Computed values

[r2SCAN+rVV10] Ba2SnAs2 (space group P4/mbm): ε′(633 nm) = 7.9, Im(ε) at 633 nm = 14
[r2SCAN] Hf3Al (space group Pm-3m): ε′(633 nm) = 4.7, Im(ε) at 633 nm = 30